Computed values

MnO in Cmc2$_{1}$, orthorhombic by GGA-PBEsol -> unit cell volume 95.74 Å³, number of atoms in the cell 8
Nb$_{3}$GaC in Cmcm, orthorhombic by r²SCAN -> unit cell volume 297.4 Å³, number of atoms in the cell 20
Mg₂InPSe₂ in Imm2 by r2SCAN+rVV10 -> unit cell volume 313.0 Å³, number of formula units Z 2
CsLaCdTe3 in Cmcm by HSE -> unit cell volume (24 atoms) 990.6 Å³
ZrOHI in R$\bar{3}$m, rhombohedral by r2SCAN+D3(BJ) -> unit cell volume (hexagonal axes, Z = 6) 381.6 Å³
Fe$_{6}$Ir$_{2}$GaGe$_{3}$ in I$\bar{4}$m2, tetragonal by r²SCAN -> unit cell volume (24 atoms) 308.2 Å³
monoclinic Na$_{2}$CO$_{3}$ by MACE-MPA-0 (machine-learned potential) -> unit cell volume 294.0 Å³, number of atoms in the cell 24
CaGaAl in P$\bar{6}$m2, hexagonal by GGA-PBEsol -> unit cell volume (Z = 1) 64.02 Å³
CoNiGa$_{2}$ in Pm, monoclinic by TM -> unit cell volume (4 atoms) 48.57 Å³, volume per atom 12.14 Å³
LiMnO2 in Fddd by GGA-PBEsol -> unit cell volume 576.3 Å³, number of atoms in the cell 64
Co$_{4}$InO$_{8}$ in F$\bar{4}$3m, cubic by r2SCAN+U -> unit cell volume 546.5 Å³, number of formula units Z 4
CaFe15InSi15O48 in P1 by r2SCAN+U -> unit cell volume (Z = 1) 884.8 Å³, volume per atom 11.06 Å³
CoNi$_{2}$Si$_{6}$ in Immm, orthorhombic by LDA -> unit cell volume (18 atoms) 225.4 Å³, volume per atom 12.52 Å³
B$_{2}$NSb in P3m1, trigonal by rev-vdW-DF2 -> unit cell volume (12 atoms) 166.7 Å³
zircon ScVO$_{4}$ by GGA-PBEsol -> unit cell volume (24 atoms) 279.6 Å³
Y$_{2}$Ni$_{4}$AlGe$_{3}$ in P$\bar{4}$m2, tetragonal by r²SCAN -> unit cell volume (10 atoms) 157.4 Å³